Simulation summary

Calculations on TaPt₂ in I4/mmm, tetragonal with r²SCAN yield a total DOS at the Fermi energy calculated with SOC of 0.40 per eV per atom and a cohesive energy including spin-orbit coupling of 6.73 eV/atom. With r2SCAN+rVV10 with HSE06 band edges, we obtain for Sb₂S₃(100) grown on BiOCl(001) a valence band step from BiOCl to Sb₂S₃ of 2.42 eV and a conduction band step from BiOCl to Sb₂S₃ of 0.844 eV. Calculations on Hf₅NbC₆ in C2/m, monoclinic with r2SCAN+DMFT at 600 K with a fixed double counting yield a smaller of the magnetic-ion shares of the valence and conduction band edge states in DMFT, taken as 0 when no gap exists or a wide band sets it of 0.00 %. Calculations on YPtSi₂ in Immm, orthorhombic with r²SCAN yield an unscreened Drude plasma energy of 3.27 eV, a minimum unscreened ħω_p over polarizations of 2.46 eV, a lowest volume plasmon energy Ep of 17.47 eV, a fraction of incident sunlight absorbed by an opaque specimen of 51 %, a visible light transmission (VLT) through a 10 nm film of 26 % and a width of the hyperbolic frequency range of 0.00 eV. With r2SCAN+D3(BJ)-ATM, we obtain for TiSnO4 in I41md a minimum optical phonon frequency ω_min at the Γ point (imaginary modes negative) of 84.83 cm^-1, a mean high-frequency relative permittivity of 5.351, a static refractive index n(0) averaged over directions of 2.313 and a double refraction (ne − no) of 0.149. Calculations on CePd₂Si in Pnma, orthorhombic with r²SCAN yield a Ce 5d partial density of states at the Fermi level per eV per Ce atom of 0.52, a Ce 4f partial density of states at the Fermi level per eV per Ce atom of 1.02, a Pd 4d partial density of states at the Fermi level per eV per Pd atom of 0.17 and a Si 3p partial density of states at the Fermi level per eV per Si atom of 0.39. Calculations on the 121Sb Mössbauer spectrum of Ru2Sb2O7 in Fd-3m with r²SCAN yield a Sb Mössbauer isomer shift with respect to InSb of -7.36 mm/s, a Sb quadrupole interaction eQV_zz of -2.82 mm/s, a zz component of the Sb electric-field-gradient tensor in its principal axis system of 6.42 ×10²¹ V/m² and an antimony electric field gradient (EFG) asymmetry parameter of 0.00. Calculations on ScPt₂Ga in Cmcm, orthorhombic with HSE yield a calculated E_gap of 0.00 eV. Calculations on BaAg₂ZnF₈ in P1̄, triclinic with r²SCAN yield a n(F 2p) per atom summed over filled states of 5.7 and a band center ε_2p − E_VBM of occupied F states of -3.06 eV. With r²SCAN, we obtain for BaMg₃Sn₃ in P2₁/m, monoclinic an average Ba Bader charge of 1.27 e, an average Mg Bader charge of 1.43 e and an average Sn Bader charge of -1.86 e. Calculations on Na2CeWN4 in Pmn21 with r²SCAN yield a shortest W–N bond length of 1.83 Å, a shortest Ce–N bond length of 2.17 Å and a shortest Na–N bond length of 2.32 Å. Calculations on Ni₂Ge in P6₃/mmc, hexagonal with r²SCAN yield a pressure dependence ∂νi/∂P of the highest-frequency vibration of 2.6 cm-1/GPa, a Grüneisen parameter γi of the highest-wavenumber mode of 1.75, a minimum mode Grüneisen parameter γ_min (ω ≥ 50 cm-1) of -0.3 and a bulk modulus (K) of 196 GPa.